Calculated properties

wurtz-stannite Li$_2$CdSiS$_4$ by r2SCAN -> gap slope with pressure 78.3 meV/GPa, calculated gap slope with log volume -3.43 eV, calculated least direct gap slope with log volume -3.88 eV, hydrostatic bulk modulus 43.8 GPa
hexagonal TaMnSi (P-62m), (11-21) facet, terminated by 2 Si, with 2 Ta beneath and, on the other side, MnSi-terminated, with Ta beneath by r2SCAN -> mean surface energy 2.31 J/m², mean tensile surface stress averaged over directions 1.7 N/m
tetragonal TaFe$_2$Ru (P4mm) by r2SCAN -> calculated band gap with spin-orbit coupling 0.00 eV
Cs2VF6 (Cmcm) by r2SCAN+U -> calculated band gap 1.46 eV
orthorhombic Ag$_2$AuZn$_4$ (Cmmm) by r2SCAN -> resistivity times mean free path along worst axis 13.8 ×10⁻¹⁶ Ω m²
orthorhombic Rh$_3$Al$_5$ (Fmm2) by HSE06 -> density of states within about 0.2 eV of the Fermi level 0.322 states/eV per atom
3R-NbS2 (R3m), +0.75% shear strain between [11-20] and [1-100] by HSE06+D3(BJ) -> lowest optical phonon at the zone centre (negative if imaginary) 237.3 cm⁻¹
akimotoite (magnesium metasilicate) (R-3) by DD-RSH-CAM -> calculated band gap 10.24 eV [measured: MgSiO3 (enstatite, Pbca): band gap 8.8 eV (300 K, normal-incidence specular reflectance)]